optB88-vdW gives orthorhombic CdMg<sub>2</sub>Se<sub>3</sub> (Cmc2<sub>1</sub>, orthorhombic) a unit cell volume (24 atoms) of 659.7 Å³.

r2SCAN+rVV10 predicts that Li2WO4 (R-3) has a unit cell volume (hexagonal axes, Z = 18) of 1671 Å³.

PBEsol predicts that rhombohedral AlGaSc<sub>2</sub>O<sub>6</sub> (R-3, rhombohedral) has a unit cell volume (hexagonal axes) of 306.4 Å³ and a number of formula units Z of 3.

LAK gives tetragonal SnScMg<sub>2</sub> (P4/mmm, tetragonal) a unit cell volume of 88.58 Å³ and a number of formula units Z of 1.

r2SCAN predicts that TaFeOsAl (F-43m) has a unit cell volume (16 atoms) of 222.1 Å³ and a volume per atom of 13.88 Å³.

r2SCAN gives cubic In<sub>2</sub>PdRh (Pm-3m, cubic) a unit cell volume (Z = 4) of 271.1 Å³.

r2SCAN+rVV10 predicts that orthorhombic Cu<sub>3</sub>LiSe<sub>3</sub> (Pmmn, orthorhombic) has a unit cell volume (Z = 2) of 268.0 Å³.

LDA gives TaCoNi2Al4 (P4/mmm) a unit cell volume (8 atoms) of 100.7 Å³.

r2SCAN+rVV10 gives BiFeInTe4 (P4/nmm) a unit cell volume (Z = 2) of 436.9 Å³ and a volume per atom of 31.21 Å³.

r2SCAN predicts that orthorhombic Rh<sub>3</sub>Ni (Cmcm, orthorhombic) has a unit cell volume of 421.8 Å³ and a number of formula units Z of 8.

SevenNet-0 (machine-learned potential) gives orthorhombic SnInCuO<sub>4</sub> (Imma, orthorhombic) a unit cell volume of 373.0 Å³ and a number of atoms in the cell of 28.

PBEsol predicts that trigonal In<sub>3</sub>NPAs (P3m1, trigonal) has a unit cell volume (Z = 1) of 138.6 Å³.

HISS gives cubic GaSn<sub>3</sub> (Pm-3m, cubic) a unit cell volume of 101.0 Å³, a number of formula units Z of 1 and a volume per atom of 25.25 Å³.

PBEsol gives W2GeSi3 (Cmmm) a unit cell volume of 329.7 Å³, a number of atoms in the cell of 24 and a volume per atom of 13.74 Å³.

r2SCAN predicts that tetragonal MgLa<sub>2</sub>BaO<sub>5</sub> (I4/mcm, tetragonal) has a unit cell volume (Z = 4) of 555.8 Å³.

PBEsol predicts that rhombohedral Zn<sub>2</sub>AgCa (R-3m, rhombohedral) has a unit cell volume (hexagonal axes) of 246.5 Å³, a number of atoms in the cell of 12 and a volume per atom of 20.54 Å³.

r2SCAN predicts that triclinic NbZr<sub>3</sub>Hf (P-1, triclinic) has a unit cell volume of 220.1 Å³ and a number of atoms in the cell of 10.

PBEsol gives SrZn2YTe4 (P2/m) a unit cell volume (Z = 1) of 225.3 Å³ and a volume per atom of 28.17 Å³.

PET-MAD-S 1.6 (machine-learned potential) gives HfAlC2 (P4/mmm) a unit cell volume of 44.76 Å³, a number of atoms in the cell of 4 and a volume per atom of 11.19 Å³.

r2SCAN predicts that tetragonal HgNa<sub>14</sub> (P4<sub>2</sub>/mnm, tetragonal) has a unit cell volume of 1054 Å³ and a number of atoms in the cell of 30.

PBE predicts that rhombohedral cesium hexafluorotantalate (CsTaF<sub>6</sub>) (R-3m, rhombohedral) has a unit cell volume (hexagonal axes, 24 atoms) of 500.2 Å³ and a volume per atom of 20.84 Å³.

PET-OMAD-S (machine-learned potential) gives tetragonal CdZnTe<sub>2</sub> (P-4m2, tetragonal) a unit cell volume (4 atoms) of 124.1 Å³.

r2SCAN gives tetragonal Be<sub>2</sub>SiC<sub>2</sub> (P4<sub>2</sub>/nmc, tetragonal) a unit cell volume (10 atoms) of 82.00 Å³.

r2SCAN predicts that tetragonal Ir<sub>2</sub>ErCa (P4/mmm, tetragonal) has a unit cell volume of 77.32 Å³ and a number of atoms in the cell of 4.